Within SevenNet-l3i5 (machine-learned potential), Mn3Co (Cmmm) is found to have a conventional cell volume (8 atoms) of 87.53 Å³. Within r2SCAN, Sc4MgIn3 (I4/mmm) is found to have a unit cell volume (16 atoms) of 358.1 Å³ and a volume per atom of 22.38 Å³. Within HISS, SrPdAl3 (I4mm, #107) is found to have a volume of the unit cell (10 atoms) of 208.5 Å³. WC-type HfS was studied in r2SCAN, where its unit cell volume (2 atoms) equals 34.20 Å³.